Simulation summary

Q: What does r²SCAN give for Sr2Ta2O7 (C2/m)?
A: The volume of the conventional unit cell is 392.0 Å³ and the number of atoms in the cell is 22.

Task: estimate the r2SCAN+rVV10 result for trigonal ordered Rb0.5K0.5AuTe (P-3m1).
Answer: volume of the conventional unit cell 190.0 Å³ and number of atoms in the cell 6